barium lanthanum uranium oxide BaLa₂U₂O₁₀ (R3̄m, no. 166) / r2SCAN / volume: 15 Å³ per atom
Cu: the Cu(111) surface with 1 Cl, 2 Cu and 1 S added, structure c39717 / PBEsol / energy from the start: -0.19 eV